DFT results

SnO2 (tin oxide) (Ibam, orthorhombic)
functional: GGA-PBEsol
unit-cell volume (36 atoms): 614.4 Å³

Ba2MgPoO6 (Fm-3m, cubic)
functional: r²SCAN+rVV10
unit-cell volume: 564.0 Å³
number of formula units Z: 4

Gd4Si3O12 (R3, rhombohedral)
functional: HSE06 hybrid DFT
unit-cell volume (hexagonal axes): 1479 Å³
number of atoms in the cell: 114
volume per atom: 12.97 Å³

Li2Cu(AsO4)(CO3) (P21/m, monoclinic)
functional: r2SCAN meta-GGA
unit-cell volume: 271.7 Å³
number of formula units Z: 2